Computed values

Q: What does HSE06 give for the In–S complex (In_Hf–S_O) in monoclinic hafnium oxide (remark: In_Hf–S_O(+7) may not be converged; the host may rearrange around In_Hf(+1); S_O(+8) may not be converged; a level of In_Hf–S_O may be missing)?
A: The pairing energy (positive if bound) for Fermi level at the host's own trapped hole's level is 1.24 eV.

Task: estimate the HSE06 result for the S–Zn complex (S_O–Zn_i) in wurtzite zinc oxide (space group P63mc, No. 186).
Answer: pairing energy (positive if bound) for Fermi level in the middle of the gap 0.24 eV, pairing energy (positive if bound) for Fermi level at the conduction band minimum 0.24 eV and pairing energy (positive if bound) for neutral pair from neutral constituents 0.24 eV